{"formula": "monoclinic BaBiO3", "sg": "C2/m", "xc": "r2SCAN + spin-orbit coupling", "remark": "The undoped crystal's own electrons and holes change the coefficient by 10 μV/K or more up to 10¹⁸ per cm³ at 300 K, up to 10²⁰ at 600 K and up to 10²⁰ at 900 K, and the second set's often at heavier doping and lower temperature too. Those values, of which some even have their sign reversed, hang on the gap, and on giving electrons and holes the same relaxation time. r2SCAN usually makes a gap too narrow. HSE06 gives these bands a gap of 0.59 eV", "intrinsic Seebeck coefficient along the least conductive principal axis at 300 K [μV/K]": -312, "intrinsic Seebeck coefficient along the least conductive principal axis at 600 K [μV/K]": -154, "intrinsic Seebeck coefficient along the least conductive principal axis at 900 K [μV/K]": -106}
{"formula": "CsHgBr3", "sg": "P3121", "xc": "r2SCAN + spin-orbit coupling", "intrinsic S at 900 K [μV/K]": -698}
{"formula": "orthorhombic InGaAlSb3", "sg": "Imm2", "xc": "HSE06 + spin-orbit coupling", "Sa (undoped, 600 K) [μV/K]": -463, "Sa (undoped, 900 K) [μV/K]": -343, "intrinsic Sbb(600 K) [μV/K]": -380, "intrinsic Sbb(900 K) [μV/K]": -258, "Seebeck coefficient Sc of the undoped material at 600 K [μV/K]": -339, "Seebeck coefficient Sc of the undoped material at 900 K [μV/K]": -193}
{"formula": "monoclinic Rb2Hg2PdCl8", "sg": "C2/m", "xc": "r2SCAN + spin-orbit coupling", "remark": "The holes are so heavy that they may hop rather than move in bands, which the calculation assumes", "intrinsic S at 900 K [μV/K]": -1012}
{"formula": "orthorhombic Sr2Pd3P3", "sg": "Immm", "xc": "r2SCAN + spin-orbit coupling", "remark": "The undoped crystal's own electrons and holes change the coefficient by 10 μV/K or more up to 10²¹ per cm³ at 300 K, up to 10²¹ at 600 K and up to 10²¹ at 900 K, and the second set's often at heavier doping and lower temperature too. Those values, of which some even have their sign reversed, hang on the overlap, and on giving electrons and holes the same relaxation time. r2SCAN can close a real gap", "intrinsic S at 900 K [μV/K]": -2}
{"formula": "ErHCl", "sg": "R-3m", "xc": "r2SCAN + spin-orbit coupling", "remark": "The undoped crystal's own electrons and holes change the coefficient by 10 μV/K or more up to 10²⁰ per cm³ at 300 K, up to 10²⁰ at 600 K and up to 10²¹ at 900 K, and the second set's often at heavier doping and lower temperature too. Those values, of which some even have their sign reversed, hang on the overlap, and on giving electrons and holes the same relaxation time. r2SCAN can close a real gap. In the DFT code and without spin-orbit coupling, HSE06 gives these bands no gap", "intrinsic S at 300 K [μV/K]": -23, "intrinsic S at 600 K [μV/K]": -33, "intrinsic S at 900 K [μV/K]": -36}
{"formula": "orthorhombic Na2CuAs", "sg": "Cmcm", "xc": "HSE06 + spin-orbit coupling", "Sa (undoped, 900 K) [μV/K]": -85, "intrinsic Sbb(600 K) [μV/K]": -561, "intrinsic Sbb(900 K) [μV/K]": -442, "Seebeck coefficient Sc of the undoped material at 600 K [μV/K]": -616, "Seebeck coefficient Sc of the undoped material at 900 K [μV/K]": -406}
{"formula": "AgBiSnS3", "sg": "P21/m", "xc": "HSE06 + spin-orbit coupling", "undoped Seebeck coefficient along the best-conducting direction at 600 K [μV/K]": 175, "undoped Seebeck coefficient along the best-conducting direction at 900 K [μV/K]": 70, "intrinsic Seebeck coefficient along the second most conductive axis at 600 K [μV/K]": -284, "intrinsic Seebeck coefficient along the second most conductive axis at 900 K [μV/K]": -226, "intrinsic Seebeck coefficient along the least conductive principal axis at 900 K [μV/K]": -81}